Compound  Space group  Theory  Result
CuInAl₃GaSe₈  No. 160  PBEsol  cell volume (hexagonal axes) 909.6 Å³; number of formula units Z 3
CdBeTe₂  No. 8  r²SCAN+rVV10  unit cell volume (Z = 4) 446.1 Å³
Na₃In₂Hf₄N₈F  No. 164  HSE06  cell volume V 226.8 Å³; number of formula units Z 1; volume per atom 12.60 Å³
BaSr₂PbO  No. 123  PBE+D3(BJ)  unit cell volume 149.8 Å³; number of atoms in the cell 5
AlB₃As₄  No. 160  PBEsol  cell volume (hexagonal axes) 375.1 Å³; number of formula units Z 3
Pb₃Ta₄O₁₃  No. 160  PBE  unit cell volume (hexagonal axes, Z = 3) 912.6 Å³; volume per atom 15.21 Å³
Na₁₀Ba₂O₇  No. 164  r2SCAN  conventional cell volume 293.0 Å³; number of atoms in the cell 19; volume per atom 15.42 Å³
Ca₂Ga₂Se₂S₃  No. 164  optB86b-vdW  unit cell volume (9 atoms) 217.9 Å³; volume per atom 24.21 Å³
Rb₂Tl₈S₅  No. 97  r²SCAN+rVV10  volume of the unit cell (30 atoms) 891.9 Å³
MgCd₂Ir₉  No. 44  MACE-MPA-0 (machine-learned potential)  unit-cell volume 365.6 Å³; number of formula units Z 2
CsGaH₂  No. 11  MACE-MPA-0 (machine-learned potential)  conventional cell volume (8 atoms) 187.3 Å³
Fe₂MnGa  No. 225  revTPSS  conventional cell volume (16 atoms) 176.6 Å³
LiSrBi  No. 62  r²SCAN+D3  unit cell volume 339.5 Å³; number of atoms in the cell 12
Cu₂SiSe₃  No. 9  HSE06  volume of the unit cell 505.2 Å³; number of formula units Z 4; volume per atom 21.05 Å³
La₆Co₂N  No. 12  PBEsol  unit cell volume (Z = 2) 494.9 Å³
ZrTi3Si4  Pmm2  PBEsol  unit-cell volume 121.5 Å³; number of atoms in the cell 8
Pb₆S₅Se  No. 10  PBEsol  unit cell volume (Z = 1) 312.4 Å³
La4Ni8CuAgSb6  I-42m  r2SCAN  unit cell volume (Z = 2) 776.4 Å³
LuScH₄F₂  No. 139  SevenNet-l3i5 (machine-learned potential)  conventional cell volume 278.3 Å³; number of atoms in the cell 16
Ca₆ZnCoTi₂O₁₂  No. 155  SevenNet-l3i5 (machine-learned potential)  unit-cell volume (hexagonal axes, Z = 3) 818.2 Å³; volume per atom 12.40 Å³
GaTeSe₂  No. 1  r²SCAN+rVV10  volume of the conventional unit cell (8 atoms) 238.0 Å³; volume per atom 29.75 Å³
B1 RbF  -  PBEsol  conventional cell volume 176.5 Å³; number of atoms in the cell 8
La₆YAl  No. 123  r2SCAN  unit-cell volume (Z = 1) 269.5 Å³
ZrAuAl  P-6m2  PET-OMAD-S (machine-learned potential)  unit cell volume (6 atoms) 109.3 Å³; volume per atom 18.22 Å³